First-principles data

formula	symmetry	case	theory	remark	formation energy [eV atom⁻¹]
tetragonal HfRhPtIn	No. 119	-	vdW-DF-cx	doubtful: it includes the strain energy of another functional's geometry	-0.76
triclinic ordered RhSn₀.₅Si₀.₅S	No. 2	4 + 4 superlattice	MACE-MPA-0 (machine-learned potential)	-	-0.51
natisite-type Li₂TiGeO₅	-	-	revPBE+D3	-	-2.31
CrTiVS4	Cm	-	r²SCAN	-	-1.33
tetragonal FeCo₂Ni	No. 123	-	PET-OMat-S (machine-learned potential)	-	-0.03
SrGe2P2	R-3m	-	rev-vdW-DF2	-	-0.47
orthorhombic CsHTe	No. 52	-	HSE	-	-0.64
SrZrWO6	P312	-	r²SCAN	-	-3.10
Sr4NiFe3O12	Im-3m	-	r2SCAN+U	-	-2.12
SrEu(CN2)Br2	Cm	-	r²SCAN	-	-1.60
tetragonal Fe₄Rh₄Pt₅	No. 87	-	r²SCAN	-	-0.21
orthorhombic HfCuGa₂	No. 63	-	PET-MAD-S 1.6 (machine-learned potential)	-	-0.37